Within HSE06 + SOC, free carriers (electrons) in rhombohedral NaYS2 (R-3m, #166) is found to have a Seebeck coefficient at 300 K and a carrier concentration of 1e+18 cm⁻³ of -534 μV K⁻¹, a Seebeck coefficient at 300 K and a carrier concentration of 1e+19 cm⁻³ of -337 μV K⁻¹, a Seebeck coefficient at 300 K and a carrier concentration of 1e+20 cm⁻³ of -155 μV K⁻¹ and a Seebeck coefficient at 300 K and a carrier concentration of 1e+21 cm⁻³ of -42 μV K⁻¹.

Within r2SCAN + SOC, free carriers (electrons) in rhombohedral InAlO3 (R-3, #148) is found to have a Seebeck coefficient at 300 K and a carrier concentration of 1e+18 cm⁻³ of -342 μV K⁻¹, a Seebeck coefficient at 300 K and a carrier concentration of 1e+19 cm⁻³ of -159 μV K⁻¹ and a Seebeck coefficient at 300 K and a carrier concentration of 1e+20 cm⁻³ of -44 μV K⁻¹.

P-type carriers in monoclinic C4H12N12Na2O6 (C2/m, #12) was studied in HSE06 + SOC, where its Seebeck coefficient at 300 K and a carrier concentration of 1e+18 cm⁻³ equals 698 μV K⁻¹, its Seebeck coefficient at 300 K and a carrier concentration of 1e+19 cm⁻³ equals 500 μV K⁻¹, its Seebeck coefficient at 300 K and a carrier concentration of 1e+20 cm⁻³ equals 300 μV K⁻¹ and its Seebeck coefficient at 300 K and a carrier concentration of 1e+21 cm⁻³ equals 93 μV K⁻¹.

Within HSE06 + SOC, electrons in KLiO (Cmce) is found to have a Seebeck coefficient at 300 K and a carrier concentration of 1e+18 cm⁻³ of -395 μV K⁻¹, a Seebeck coefficient at 300 K and a carrier concentration of 1e+19 cm⁻³ of -205 μV K⁻¹ and a Seebeck coefficient at 300 K and a carrier concentration of 1e+20 cm⁻³ of -65 μV K⁻¹.

P-type carriers in cubic Ba2CaWO6 was studied in r2SCAN + SOC, where its Seebeck coefficient at 300 K and a carrier concentration of 1e+18 cm⁻³ equals 762 μV K⁻¹, its Seebeck coefficient at 300 K and a carrier concentration of 1e+19 cm⁻³ equals 564 μV K⁻¹, its Seebeck coefficient at 300 K and a carrier concentration of 1e+20 cm⁻³ equals 367 μV K⁻¹ and its Seebeck coefficient at 300 K and a carrier concentration of 1e+21 cm⁻³ equals 178 μV K⁻¹.

Holes in Ba3YRhO6 (R-3c) was studied in r2SCAN + SOC (remark: The holes are so heavy that they may hop rather than move in bands, which the calculation assumes), where its Seebeck coefficient at 300 K and a carrier concentration of 1e+18 cm⁻³ equals 785 μV K⁻¹, its Seebeck coefficient at 300 K and a carrier concentration of 1e+19 cm⁻³ equals 587 μV K⁻¹, its Seebeck coefficient at 300 K and a carrier concentration of 1e+20 cm⁻³ equals 388 μV K⁻¹ and its Seebeck coefficient at 300 K and a carrier concentration of 1e+21 cm⁻³ equals 187 μV K⁻¹.

Free carriers (electrons) in orthorhombic SrCaMgAsP (Cmc2_1, #36) was studied in HSE06 + SOC, where its Seebeck coefficient at 300 K and a carrier concentration of 1e+18 cm⁻³ equals -396 μV K⁻¹, its Seebeck coefficient at 300 K and a carrier concentration of 1e+19 cm⁻³ equals -206 μV K⁻¹ and its Seebeck coefficient at 300 K and a carrier concentration of 1e+20 cm⁻³ equals -64 μV K⁻¹.

P-type carriers in monoclinic Bi7O5F11 (C2, #5) was studied in r2SCAN + SOC (remark: The holes are so heavy that they may hop rather than move in bands, which the calculation assumes), where its Seebeck coefficient at 300 K and a carrier concentration of 1e+18 cm⁻³ equals 763 μV K⁻¹, its Seebeck coefficient at 300 K and a carrier concentration of 1e+19 cm⁻³ equals 565 μV K⁻¹, its Seebeck coefficient at 300 K and a carrier concentration of 1e+20 cm⁻³ equals 366 μV K⁻¹ and its Seebeck coefficient at 300 K and a carrier concentration of 1e+21 cm⁻³ equals 159 μV K⁻¹.

P-type carriers in tetragonal Sr3SiO5 (P4/ncc, #130) was studied in r2SCAN + SOC, where its Seebeck coefficient at 300 K and a carrier concentration of 1e+18 cm⁻³ equals 784 μV K⁻¹, its Seebeck coefficient at 300 K and a carrier concentration of 1e+19 cm⁻³ equals 586 μV K⁻¹, its Seebeck coefficient at 300 K and a carrier concentration of 1e+20 cm⁻³ equals 388 μV K⁻¹ and its Seebeck coefficient at 300 K and a carrier concentration of 1e+21 cm⁻³ equals 195 μV K⁻¹.

Within r2SCAN + SOC, p-type carriers in tetragonal Zn2SnSiAs4 (I-4, #82) (remark: The undoped crystal's own electrons and holes change the coefficient by 10 μV/K or more up to 10¹⁸ per cm³ at 900 K, and the second set's often at heavier doping and lower temperature too. Those values hang on the gap, and on giving electrons and holes the same relaxation time. r2SCAN usually makes a gap too narrow. HSE06 gives these bands a gap of 1.31 eV) is found to have a Seebeck coefficient at 300 K and a carrier concentration of 1e+18 cm⁻³ of 449 μV K⁻¹, a Seebeck coefficient at 300 K and a carrier concentration of 1e+19 cm⁻³ of 263 μV K⁻¹, a Seebeck coefficient at 300 K and a carrier concentration of 1e+20 cm⁻³ of 118 μV K⁻¹ and a Seebeck coefficient at 300 K and a carrier concentration of 1e+21 cm⁻³ of 45 μV K⁻¹.

Within HSE06 + SOC, free carriers (electrons) in orthorhombic Y(NH3)(BH4)3 (Cmc2_1, #36) is found to have a Seebeck coefficient at 300 K and a carrier concentration of 1e+18 cm⁻³ of -557 μV K⁻¹, a Seebeck coefficient at 300 K and a carrier concentration of 1e+19 cm⁻³ of -360 μV K⁻¹, a Seebeck coefficient at 300 K and a carrier concentration of 1e+20 cm⁻³ of -174 μV K⁻¹ and a Seebeck coefficient at 300 K and a carrier concentration of 1e+21 cm⁻³ of -32 μV K⁻¹.

Within HSE06 + SOC, free carriers (electrons) in monoclinic In2F3 (C2/m, #12) is found to have a Seebeck coefficient at 300 K and a carrier concentration of 1e+18 cm⁻³ of -433 μV K⁻¹, a Seebeck coefficient at 300 K and a carrier concentration of 1e+19 cm⁻³ of -241 μV K⁻¹, a Seebeck coefficient at 300 K and a carrier concentration of 1e+20 cm⁻³ of -86 μV K⁻¹ and a Seebeck coefficient at 300 K and a carrier concentration of 1e+21 cm⁻³ of -23 μV K⁻¹.

Within r2SCAN + SOC, p-type carriers in monoclinic AgSc(CO3)2 (C2/c, #15) (remark: The holes are so heavy that they may hop rather than move in bands, which the calculation assumes) is found to have a Seebeck coefficient at 300 K and a carrier concentration of 1e+18 cm⁻³ of 798 μV K⁻¹, a Seebeck coefficient at 300 K and a carrier concentration of 1e+19 cm⁻³ of 599 μV K⁻¹, a Seebeck coefficient at 300 K and a carrier concentration of 1e+20 cm⁻³ of 400 μV K⁻¹ and a Seebeck coefficient at 300 K and a carrier concentration of 1e+21 cm⁻³ of 199 μV K⁻¹.

P-type carriers in rhombohedral CdAlAsSe (R3m, #160) was studied in r2SCAN + SOC, where its Seebeck coefficient at 300 K and a carrier concentration of 1e+18 cm⁻³ equals 413 μV K⁻¹, its Seebeck coefficient at 300 K and a carrier concentration of 1e+19 cm⁻³ equals 233 μV K⁻¹, its Seebeck coefficient at 300 K and a carrier concentration of 1e+20 cm⁻³ equals 119 μV K⁻¹ and its Seebeck coefficient at 300 K and a carrier concentration of 1e+21 cm⁻³ equals 46 μV K⁻¹.

Within r2SCAN + SOC, free carriers (electrons) in orthorhombic CaGa2O4 (Ama2, #40) is found to have a Seebeck coefficient at 300 K and a carrier concentration of 1e+18 cm⁻³ of -369 μV K⁻¹, a Seebeck coefficient at 300 K and a carrier concentration of 1e+19 cm⁻³ of -182 μV K⁻¹ and a Seebeck coefficient at 300 K and a carrier concentration of 1e+20 cm⁻³ of -54 μV K⁻¹.

Within r2SCAN + SOC, free carriers (electrons) in monoclinic ZnAs2 (remark: The undoped crystal's own electrons and holes change the coefficient by 10 μV/K or more up to 10¹⁸ per cm³ at 600 K and up to 10¹⁹ at 900 K, and the second set's often at heavier doping and lower temperature too. Those values hang on the gap, and on giving electrons and holes the same relaxation time. r2SCAN usually makes a gap too narrow. HSE06 gives these bands a gap of 0.91 eV) is found to have a Seebeck coefficient at 300 K and a carrier concentration of 1e+18 cm⁻³ of -270 μV K⁻¹, a Seebeck coefficient at 300 K and a carrier concentration of 1e+19 cm⁻³ of -111 μV K⁻¹, a Seebeck coefficient at 300 K and a carrier concentration of 1e+20 cm⁻³ of -78 μV K⁻¹ and a Seebeck coefficient at 300 K and a carrier concentration of 1e+21 cm⁻³ of -32 μV K⁻¹.